DFT results

r²SCAN+U+rVV10 run on K₆VBr₈ (Fm3̄m, #225) finished: volume per atom = 35.7 Å^3/atom
r²SCAN+rVV10 with HSE06 band edges run on RuSe₂(100)/ZnCr₂O₄(100) finished: hole barrier from the film into the substrate = 0.908 eV, electron barrier from the substrate into the film = -2.12 eV
HSE06 hybrid DFT run on NaAu (Fm3̄m, #225) finished: theoretical minimum direct band gap = 2.063 eV
r2SCAN meta-GGA run on LiAgPbSe₂ (P2/c, #13) finished: mean distance between the lithium site and the 8 closest atoms = 2.888 angstrom